* monoclinic Ca2FeNbO6 (C2/c): DFT (r2SCAN) largest altermagnetic splitting between spin-up and spin-down bands 0.52 eV, average altermagnetic (AM) splitting of opposite-spin bands 0.128 eV, energy of the lowest non-altermagnetic order relative to the lowest altermagnetic order 24.0 meV per magnetic atom
* rhombohedral CuBO3 (R-3c): r2SCAN+U largest altermagnetic splitting between spin-up and spin-down bands 0.30 eV, average altermagnetic (AM) splitting of opposite-spin bands 0.047 eV, energy of the lowest non-altermagnetic order relative to the lowest altermagnetic order 59.2 meV per magnetic atom